First-principles data

formula	symmetry	system	theory	remark	result
monoclinic Ba6 I3 P1 Te2	C2/m	-	r2SCAN+rVV10	-	plasma frequency 2.84 eV; rms Fermi velocity 5.84 ×10⁵ m/s; resistivity times mean free path 36.6 ×10⁻¹⁶ Ω m²; lowest plasma frequency 2.61 eV; highest plasma frequency 2.95 eV; resistivity times mean free path along best axis 34.0 ×10⁻¹⁶ Ω m²
monoclinic Ca3 Cu3 Ga1	C2/m	-	DFT-r2SCAN	-	field gradient Vzz (Ga) 4.56 ×10²¹ V/m²; field gradient's asymmetry (Ga) 0.03; quadrupole coupling size (Ga) 18.8 MHz; highest NQR line (Ga) 9.42 MHz
Sr3AlSb3	Cmce	-	r2SCAN+rVV10	-	shear modulus 21 GPa; Young's modulus 54 GPa
C9H11NO4S	P21	-	r2SCAN+rVV10	-	electron effective mass 3.50 electron masses
C18H28CuN6O10	P-1	-	DFT-HSE06	-	calculated least direct gap 2.25 eV
monoclinic Mn1 Se4 Te1	C2/m	at 300 K	r2SCAN+rVV10	-	frequency below which heat is carried (50%) 46 cm-1; frequency below which heat is carried (90%) 105 cm-1
orthorhombic Pd4 Y1	Imma	-	DFT-r2SCAN	-	field gradient Vzz (Y) 0.80 ×10²¹ V/m²; field gradient's asymmetry (Y) 0.44
amorphous Hf58Si42 oxide	-	-	r2SCAN+rVV10	a learned potential made the glass	harmonic heat capacity (500 K) 0.429 J/(g K); harmonic heat capacity (600 K) 0.450 J/(g K)